First-principles data

Compound & Space group & Case & Functional & Remark & Result \\
\hline
Lu$_{4}$SnC$_{2}$Bi & P-6m2 & in the Lu$_{4}$SnC$_{2}$Sb lattice & PET-OMat-S (machine-learned potential) & - & lowest optical phonon at the zone centre (negative if imaginary) 37.70 cm⁻¹ \\
2H-Si & - & uniaxial [0001] strain of -0.5% & LDA & - & lowest optical phonon at the zone centre (negative if imaginary) 92.59 cm⁻¹ \\
C10H4N2S2 & P-1 & - & r2SCAN+D3(BJ) & - & lowest optical phonon at the zone centre (negative if imaginary) 58.54 cm⁻¹ \\
ordered Ge$_{0.5}$SiSn$_{0.5}$C & I-4m2 & - & HISS & - & lowest optical phonon at the zone centre (negative if imaginary) 136.9 cm⁻¹ \\
Mo$_{2}$TiS$_{3}$Se$_{3}$ & R3 & - & rVV10 & - & lowest optical phonon at the zone centre (negative if imaginary) -70.61 cm⁻¹ \\
Cu2In3Au2 & C2/m & - & PET-MAD-S 1.6 (machine-learned potential) & - & lowest optical phonon at the zone centre (negative if imaginary) 45.06 cm⁻¹ \\
ordered In$_{0.25}$Ga$_{0.75}$P$_{0.75}$Sb$_{0.25}$ & P3m1 & under biaxial strain of +0.8% in the (11-20) plane & PET-OMat-S (machine-learned potential) & - & lowest optical phonon at the zone centre (negative if imaginary) 37.97 cm⁻¹ \\
RbSbO2 & C2/c & - & PBEsol & - & lowest optical phonon at the zone centre (negative if imaginary) 53.17 cm⁻¹; mean electronic relative permittivity 3.699; long-wavelength refractive index (mean over directions) 1.923 \\
TeS & P1 & under biaxial strain of -1% in the (001) plane & PBEsol & - & lowest optical phonon at the zone centre (negative if imaginary) 42.48 cm⁻¹ \\
Pt$_{4}$AgTiCu$_{4}$ & Pmmm & P = 10 GPa & r2SCAN & - & lowest optical phonon at the zone centre (negative if imaginary) 47.29 cm⁻¹ \\
ordered Sn$_{0.75}$Ge$_{0.25}$O$_{2}$ & P-4m2 & P = 2.5 GPa & PBEsol & - & lowest optical phonon at the zone centre (negative if imaginary) 50.13 cm⁻¹; mean electronic relative permittivity 4.199; long-wavelength refractive index (mean over directions) 2.049; birefringence (extraordinary less ordinary index) 0.012 \\
CuGaSeTe & Cc & - & PBEsol & - & lowest optical phonon at the zone centre (negative if imaginary) 59.95 cm⁻¹ \\
CaFeAs$_{2}$O$_{6}$ & R3 & - & PET-OMat-S (machine-learned potential) & - & lowest optical phonon at the zone centre (negative if imaginary) 49.29 cm⁻¹ \\
CsI$_{2}$ & C2/m & ε$_{biax}$ = +2% in the (100) plane, all other strains zero & r2SCAN & - & lowest optical phonon at the zone centre (negative if imaginary) 12.25 cm⁻¹; mean electronic relative permittivity 3.848; long-wavelength refractive index (mean over directions) 1.962 \\
MgTlSb & P4/nmm & - & PET-OMAD-S (machine-learned potential) & - & lowest optical phonon at the zone centre (negative if imaginary) 41.27 cm⁻¹ \\
KHBr$_{2}$ & C2/c & in the KHI$_{2}$ lattice & r2SCAN & - & lowest optical phonon at the zone centre (negative if imaginary) -41.23 cm⁻¹; mean electronic relative permittivity 2.186; long-wavelength refractive index (mean over directions) 1.478 \\
TaNi$_{2}$In & Fm-3m & - & HSE12s & - & lowest optical phonon at the zone centre (negative if imaginary) 154.7 cm⁻¹ \\
KNaLiVS$_{4}$ & I-4 & - & PBEsol & - & lowest optical phonon at the zone centre (negative if imaginary) 73.72 cm⁻¹; mean electronic relative permittivity 5.098; long-wavelength refractive index (mean over directions) 2.258 \\
Y$_{3}$Pt$_{2}$Zn & P4/mmm & in the Y$_{3}$Co$_{2}$Zn lattice & HSE06 & - & lowest optical phonon at the zone centre (negative if imaginary) 60.03 cm⁻¹ \\
InGaAl2P4 & P-42m & +0.8% uniaxial strain along [001] & GFN1-xTB (tight binding) & - & lowest optical phonon at the zone centre (negative if imaginary) 70.96 cm⁻¹ \\
SnGe$_{5}$ & Imm2 & under biaxial strain of +3% in the (010) plane & PET-MAD-S 1.6 (machine-learned potential) & - & lowest optical phonon at the zone centre (negative if imaginary) 70.47 cm⁻¹ \\
chalcopyrite CuBSe$_{2}$ & I-42d & ε$_{biax}$ = -4.5% in the (100) plane, all other strains zero & HISS+SOC & - & lowest optical phonon at the zone centre (negative if imaginary) 69.77 cm⁻¹ \\
LuSnSbO$_{6}$ & P312 & - & vdW-DF2 & - & lowest optical phonon at the zone centre (negative if imaginary) 110.1 cm⁻¹ \\
Heusler MnCo$_{2}$Ge & - & P = 7.5 GPa & HISS & doubtful: the run may have ended in a false, metastable or unconverged electronic or spin state & lowest optical phonon at the zone centre (negative if imaginary) 222.3 cm⁻¹ \\
BSb & P42/mnm & - & optB88-vdW & - & lowest optical phonon at the zone centre (negative if imaginary) 29.18 cm⁻¹ \\
In$_{2}$GaN$_{2}$As & P3m1 & - & PBEsol & - & lowest optical phonon at the zone centre (negative if imaginary) 22.36 cm⁻¹ \\
LaCoPb$_{6}$ & P4/mmm & - & PET-OMat-S (machine-learned potential) & - & lowest optical phonon at the zone centre (negative if imaginary) 20.72 cm⁻¹ \\
Si$_{4}$GeC$_{3}$ & P-43m & under biaxial strain of -1.6% in the (001) plane & r2SCAN & - & lowest optical phonon at the zone centre (negative if imaginary) 214.5 cm⁻¹ \\
ZrWN2 & P-6 & - & MACE-MPA-0 (machine-learned potential) & - & lowest optical phonon at the zone centre (negative if imaginary) 43.41 cm⁻¹ \\
Ga3AlP4 & Cm & - & PBEsol & - & lowest optical phonon at the zone centre (negative if imaginary) 70.52 cm⁻¹ \\
Ga$_{2}$AlNP$_{2}$ & I-4m2 & uniaxial [001] strain of +3% & r2SCAN & - & lowest optical phonon at the zone centre (negative if imaginary) 120.0 cm⁻¹; mean lattice thermal conductivity at 300 K 26.55 W/(m K); lattice thermal conductivity across the c axis at 300 K 28.74 W/(m K); mean lattice thermal conductivity at 300 K with a single isotope of each element 27.25 W/(m K) \\
C49-TiSi$_{2}$ & - & under biaxial strain of +2% in the (100) plane & SevenNet-0 (machine-learned potential) & - & lowest optical phonon at the zone centre (negative if imaginary) 109.1 cm⁻¹ \\